DFT results

Rb$_3$NpPu$_3$S$_8$ [No. 166]; r²SCAN+rVV10; ΔE$_{hull}$: 0.0 meV per atom; E$_{coh}$: 4.81 eV/atom; density: 5.48 g/cm³; DFT+SOC formation energy: -1.911 eV/atom
KScP2O7 [P21/c]; r2SCAN meta-GGA; calculated direct band gap deformation potential ∂E$_g$,dir/∂ln V: -1.22 eV; bulk modulus (K): 42.3 GPa
Na2FeSnS4 [I-4]; r²SCAN+rVV10 shifted to the HSE06 gap; calculated onset energy in excess of the band gap E$_g$: 0.13 eV; direct absorption onset at α = 10 μm⁻¹: 2.58 eV; 589 nm absorption coefficient due to k-conserving transitions: 0.00 per μm; ideal PCE at 0.5 μm absorber thickness (direct transitions only): 10.7 %
As2OS2 [P1], at 300 K; r²SCAN+rVV10; third- to second-order force ratio F$_3$/F$_2$ in percent at classical thermal displacements: 16; four-phonon percentage of the total scattering rate of heat-carrying phonons: 16; percentage of κ$_{lat}$ carried by phonon coherences: 8
monazite-type BiPO4 [P21/c], Sn on Bi's site; r²SCAN with HSE06 band edges; zero-phonon line for electron capture in charge state 0: 3.11 eV; Franck-Condon shift d$_{FC}$ for capture of an electron by a center of charge 0: 1.48 eV; mean phonon energy ħω for electron capture at q = 0: 61 meV; lower bound on the Huang–Rhys factor S for electron capture in charge state 0: 24.2; classical ΔE$_b$ for nonradiative electron capture at charge 0: 0.45 eV; photoluminescence peak energy for radiative recombination of a conduction-band electron with the defect in charge state 0: 1.63 eV
In₂Ge₂ScGaSe₆ [C2, #5]; DFT (PBEsol); lowest zone-center optical phonon frequency (negative if imaginary): -46.01 1/cm
C$_8$H$_{14}$Br$_2$N$_2$O$_2$ [No. 14]; r²SCAN+rVV10; formation energy per atom: -0.30 eV/atom
Sc$_2$MgAg$_2$Au$_2$In [No. 115]; r2SCAN meta-GGA; DOS at the Fermi level (SOC included): 0.46 per eV per atom
Ca$_2$ZrTaN$_4$ [No. 10]; r2SCAN meta-GGA; stiffness matrix element C$_{11}$: 417 GPa; stiffness matrix element C$_{12}$: 95.6 GPa; stiffness matrix element C$_{13}$: 88.2 GPa; stiffness matrix element C$_{22}$: 407 GPa; stiffness matrix element C$_{23}$: 90.9 GPa; stiffness matrix element C$_{33}$: 376 GPa
Sc$_2$Rh$_5$GeB$_2$ [No. 127]; r²SCAN + spin-orbit coupling (remark: The undoped crystal's own electrons and holes change the coefficient by 10 μV/K or more up to 10²¹ per cm³ at 300 K, up to 10²¹ at 600 K and up to 10²¹ at 900 K, and the second set's often at heavier doping and lower temperature too. Those values, of which some even have their sign reversed, hang on the overlap, and on giving electrons and holes the same relaxation time. r2SCAN can close a real gap. HSE06 gives these bands no gap); a-axis electrical conductivity per relaxation time σ/τ of the undoped material at 300 K: 48 ×10¹⁸ per Ω m s; a-axis electrical conductivity per relaxation time σ/τ of the undoped material at 600 K: 47 ×10¹⁸ per Ω m s; a-axis electrical conductivity per relaxation time σ/τ of the undoped material at 900 K: 48 ×10¹⁸ per Ω m s; intrinsic σ/τ along c at 300 K: 420 ×10¹⁸ per Ω m s; intrinsic σ/τ along c at 600 K: 420 ×10¹⁸ per Ω m s; intrinsic σ/τ along c at 900 K: 420 ×10¹⁸ per Ω m s
TaRh$_2$Ga [No. 123]; HSE06 hybrid DFT; DOS within ~0.2 eV of E$_F$: 0.372 states/eV per atom; average electron speed at the Fermi level: 7.552 10⁵ m/s
C$_3$H$_5$ClCu$_2$N$_4$S [No. 15]; r²SCAN+rVV10; EFG tensor eigenvalue V$_{zz}$ for S: -22.2 ×10²¹ V/m²; quadrupole asymmetry parameter for sulfur: 0.77; magnitude of the S quadrupole coupling constant: 37.3 MHz; maximum sulfur nuclear quadrupole resonance (NQR) frequency: 20.4 MHz; EFG tensor eigenvalue V$_{zz}$ for Cl: 3.08 ×10²¹ V/m²; quadrupole asymmetry parameter for chlorine: 0.88
BaGa$_2$Al$_4$ [No. 65]; r2SCAN meta-GGA; CIELAB lightness L*: 86; CIELAB a*: -1; CIELAB b* (+ yellow, − blue): -2; CIE 1976 a,b chroma: 2
TiTaMn2 [P4/mmm]; r2SCAN meta-GGA; Drude plasma energy ħΩ_p: 5.48 eV; rms band velocity at the Fermi level: 5.63 ×10⁵ m/s; interconnect figure of merit ρλ: 10.1 ×10⁻¹⁶ Ω m²; ħω_p,min: 5.46 eV; max. plasma freq.: 5.52 eV; ρλ product along the best axis: 9.91 ×10⁻¹⁶ Ω m²
AlNbO$_4$ [No. 13]; r2SCAN meta-GGA; m$_e$*: 1.45 mₑ
Ca3Ni6Ge2 [Im-3m]; r2SCAN meta-GGA; average Ca Bader charge: 1.26 e; average Ni Bader charge: -0.44 e; average Ge Bader charge: -0.48 e